First-principles data

[r²SCAN] ZnMoN2 (#194): bulk over shear modulus = 2.28, longitudinal sound speed = 7.37 km/s, transverse sound speed = 3.88 km/s, mean sound speed = 4.34 km/s, Debye temperature = 604 K, minimum lattice thermal conductivity = 1.8 W/(m K)